First-principles data

According to r2SCAN meta-GGA, rhombohedral LaMg2Zn2In2 [#166] has a plasma energy of 3.90 eV, a Fermi-surface rms average of v_F of 7.62 ×10⁵ m/s, a product of resistivity and mean free path of 25.1 ×10⁻¹⁶ Ω m², a minimum plasma energy ħω_p of 2.89 eV, a largest principal value of ω_p of 4.32 eV and a ρλ product along the best axis of 21.0 ×10⁻¹⁶ Ω m².